{"compound": "K2NaH2IO6·4H2O", "space_group": "P-1", "method": "r²SCAN+rVV10", "CBM effective mass [m_0]": 0.86}
{"compound": "C7H4N2O2Se", "space_group": "P21", "method": "r²SCAN+rVV10", "CBM effective mass [m_0]": 13.00}
{"compound": "CdMg3P3Rb", "space_group": "Pmm2, orthorhombic", "method": "PBEsol", "CBM effective mass [m_0]": 0.37}
{"compound": "Sr2Pb2Cu3CmO8", "space_group": "P2/m", "method": "r2SCAN", "CBM effective mass [m_0]": 0.98}
{"compound": "Br8SrTl2U", "space_group": "P-1, triclinic", "method": "r²SCAN+U", "CBM effective mass [m_0]": 46.00}
{"compound": "Na3Nb2BiO9", "space_group": "P-3m1", "method": "PBEsol", "CBM effective mass [m_0]": 0.37}
{"compound": "InGa3Al3As7", "space_group": "R3m", "method": "HSE06", "CBM effective mass [m_0]": 0.08}
{"compound": "C4H10", "space_group": "P21/c, monoclinic", "system": "under 1 GPa pressure", "method": "r²SCAN+D3(BJ)", "remark": "doubtful", "CBM effective mass [m_0]": 1.75}
{"compound": "ordered Ga0.25Al0.75As", "space_group": "P-43m, cubic", "method": "r2SCAN", "CBM effective mass [m_0]": 0.17}
{"compound": "C5H3IN2O2", "space_group": "P1, triclinic", "system": "under 4 GPa pressure", "method": "vdW-DF-cx", "remark": "doubtful", "CBM effective mass [m_0]": 2.17}
{"compound": "EuHI", "space_group": "P4/nmm, tetragonal", "method": "r²SCAN+rVV10", "CBM effective mass [m_0]": 0.62}
{"compound": "C12H8AgN5O3", "space_group": "C2", "system": "at 1.5 GPa", "method": "r²SCAN+D3(BJ)", "CBM effective mass [m_0]": 2.06}
{"compound": "In3GaSe4", "space_group": "R3m", "method": "r²SCAN+D3(BJ)-ATM", "CBM effective mass [m_0]": 0.13}
{"compound": "Ge2Hf2NiPt", "space_group": "R3m, rhombohedral", "method": "r2SCAN", "CBM effective mass [m_0]": 0.76}
{"compound": "C18H4F4N4S4", "space_group": "P-1", "method": "r²SCAN+rVV10", "CBM effective mass [m_0]": 4.50}
{"compound": "CsO2Tl", "space_group": "C2/m, monoclinic", "method": "PBEsol", "CBM effective mass [m_0]": 0.28}
{"compound": "Ag2F9Rb3", "space_group": "P-3m1, trigonal", "method": "r2SCAN", "CBM effective mass [m_0]": 2.30}
{"compound": "NiO6PuRa2", "space_group": "Fm-3m, cubic", "method": "r²SCAN+U", "CBM effective mass [m_0]": 11.00}
{"compound": "C4H6N4O3S2", "space_group": "P-1", "method": "HSE06+D3(BJ)", "CBM effective mass [m_0]": 2.73}
{"compound": "B7Bi3O12", "space_group": "P-1, triclinic", "method": "r2SCAN", "CBM effective mass [m_0]": 0.80}
{"compound": "C14H16O4S", "space_group": "P-1", "method": "r²SCAN+rVV10", "CBM effective mass [m_0]": 35.00}
{"compound": "MgBeB14", "space_group": "Imma", "method": "r2SCAN", "CBM effective mass [m_0]": 0.52}
{"compound": "Al3As2InSb2", "space_group": "R3m, rhombohedral", "method": "PBEsol", "CBM effective mass [m_0]": 0.07}
{"compound": "ordered Mg0.75Zn0.25Se", "space_group": "P-43m, cubic", "method": "r2SCAN", "CBM effective mass [m_0]": 0.20}
{"compound": "silver hexathiohypodiphosphate", "space_group": "P212121, orthorhombic", "method": "r2SCAN", "CBM effective mass [m_0]": 0.66}
{"compound": "CsNaTiBr6", "space_group": "P312", "method": "r²SCAN+rVV10", "CBM effective mass [m_0]": 8.20}
{"compound": "Be2MgS5Zn2", "space_group": "R3m, rhombohedral", "system": "-2% equibiaxial strain in (10-10)", "method": "PBEsol", "CBM effective mass [m_0]": 0.43}
{"compound": "seleninyl difluoride", "space_group": "Pca21, orthorhombic", "method": "HSE06+D3", "CBM effective mass [m_0]": 1.01}
{"compound": "ordered GaSb0.2As0.8", "space_group": "I-4m2, tetragonal", "method": "HSE06", "CBM effective mass [m_0]": 0.05}
{"compound": "BaBr6CdMg", "space_group": "P-31c, trigonal", "method": "r²SCAN+rVV10", "CBM effective mass [m_0]": 0.47}
{"compound": "In2O6Zn3", "space_group": "P21/m, monoclinic", "method": "r2SCAN", "CBM effective mass [m_0]": 0.21}
{"compound": "CuO5Ti2", "space_group": "C2/c, monoclinic", "method": "r2SCAN", "CBM effective mass [m_0]": 7.00}